Calculated properties

r2SCAN+U run on NbV₂O₆ (P1, no. 1), calculated at 300 K finished: phonon frequency below which 50% of the heat is carried for a grain size of 100 nm = 101 cm-1, phonon frequency below which 90% of the heat is carried for a grain size of 100 nm = 299 cm-1